## CdBr₂ (P6₃mc)
r2SCAN+rVV10 and r2SCAN results
strongest infrared line: 113 cm-1
strongest infrared line's intensity: 218 km/mol
total infrared intensity: 258 km/mol
highest polar longitudinal frequency: 183 cm-1

## CsPdAlF₆ (Pnma)
r2SCAN and HSE06 results
strongest infrared line: 584 cm-1
strongest infrared line's intensity: 491 km/mol
total infrared intensity: 2578 km/mol
highest polar longitudinal frequency: 688 cm-1